| Crystal | Symmetry | Method | Result |
|---|---|---|---|
| Ga2AlSb3 | C2221, #20 | SevenNet-0+D3(BJ) (machine-learned potential) | volume of the conventional unit cell (Z = 4) 695.2 Å³ |
| HfTiC | R3m, #160 | DFT (PBE) | volume of the conventional unit cell (hexagonal axes, 9 atoms) 133.6 Å³ |
| Cu3AsSeS3 | R3m, #160 | HSE06 hybrid DFT | volume of the conventional unit cell (hexagonal axes, Z = 3) 459.9 Å³; volume per atom 19.16 Å³ |
| Fe2Ge | I4/mmm, #139 | MACE-MPA-0 (machine-learned potential) | volume of the conventional unit cell 74.75 Å³; number of formula units Z 2 |
| Mg3N2 | R-3c, #167 | DFT-LDA | volume of the conventional unit cell (hexagonal axes) 357.2 Å³; number of formula units Z 6 |
| ZnLi3 | Pm-3m | rMS-RPBEl | volume of the conventional unit cell (Z = 1) 69.70 Å³; volume per atom 17.43 Å³ |
| Li2Zn2NP | R3m, #160 | SevenNet-0 (machine-learned potential) | volume of the conventional unit cell (hexagonal axes, Z = 3) 234.7 Å³ |
| Ca3Zn3BiSb2H3 | R3, #146 | DFT (PBEsol) | volume of the conventional unit cell (hexagonal axes, 36 atoms) 693.6 Å³ |
| Cd2PbS2Se | P1, #1 | r2SCAN meta-GGA | volume of the conventional unit cell (Z = 2) 288.2 Å³ |
| Cs2Sr3Si8 | R-3m, #166 | r2SCAN meta-GGA | volume of the conventional unit cell (hexagonal axes, Z = 3) 1453 Å³; volume per atom 37.25 Å³ |
| InGa2BP3Sb | Amm2, #38 | HSE06 hybrid DFT | volume of the conventional unit cell (16 atoms) 336.6 Å³ |
| La3CuAu2 | Cmmm | r2SCAN meta-GGA | volume of the conventional unit cell (12 atoms) 313.2 Å³; volume per atom 26.10 Å³ |
| hexagonal ZnSe | - | MACE-MPA-0 (machine-learned potential) | volume of the conventional unit cell (Z = 2) 95.23 Å³ |
| ZnHf2Zr3Ta2O16 | P1, #1 | r2SCAN meta-GGA | volume of the conventional unit cell 264.2 Å³; number of formula units Z 1 |
| Li2Be9H20 | I-4, #82 | r2SCAN meta-GGA | volume of the conventional unit cell (62 atoms) 507.8 Å³ |
| Hf2NiPt5 | P-62m | r2SCAN meta-GGA | volume of the conventional unit cell (24 atoms) 374.4 Å³ |
| HgF2·H2O | P21/m, #11 | r2SCAN+rVV10 | volume of the conventional unit cell (Z = 2) 124.8 Å³; volume per atom 10.40 Å³ |
| Cs2Hg3I8 | Cm, #8 | rev-vdW-DF2 | volume of the conventional unit cell 1167 Å³; number of formula units Z 2 |
| Y2Cu2Se | P-6m2 | HSE06 hybrid DFT | volume of the conventional unit cell (Z = 1) 108.1 Å³ |
| BaZnO2 | P3121, #152 | rigid-ion Morse (force field) | volume of the conventional unit cell 204.9 Å³; number of atoms in the cell 12 |
| Pd2AgSe | Cmcm, #63 | r2SCAN meta-GGA | volume of the conventional unit cell (Z = 4) 275.7 Å³ |
| cubic perovskite CsCaBr3 | - | r2SCAN+D3(BJ) | volume of the conventional unit cell 182.6 Å³; number of formula units Z 1 |
| TaB | Fm-3m, #225 | PET-OMAD-S (machine-learned potential) | volume of the conventional unit cell (8 atoms) 95.37 Å³; volume per atom 11.92 Å³ |
| Hf2GeSiO8 | Cmm2, #35 | MACE-MPA-0 (machine-learned potential) | volume of the conventional unit cell 254.5 Å³; number of formula units Z 2 |